{"compound": "TaNb2W", "space_group": "P2/m", "method": "DFT (r2SCAN)", "perceptual lightness L*": 79, "CIELAB a* (+ red, − green)": 0.00, "CIELAB b*": 1, "C*": 1}
{"compound": "Cu3AsSe2S2", "space_group": "C2", "method": "DFT (r2SCAN)", "shear modulus μ [GPa]": 30.6, "modulus of elasticity [GPa]": 80.7, "Poisson's ratio": 0.32, "D_calc [g/cc]": 5.14, "hydrostatic bulk modulus [GPa]": 74.0, "universal anisotropy": 0.80}
{"compound": "Cu2ZnGeTe3S", "space_group": "Cm", "method": "PET-OMAD-S (machine-learned potential)", "cell volume per atom [Å³/atom]": 24.3}
{"compound": "MgMoO4 (magnesium molybdate)", "space_group": "P2/c", "method": "DFT (r2SCAN)", "remark": "without LO-TO splitting", "maximum zone-center phonon frequency (no LO-TO splitting) [1/cm]": 891}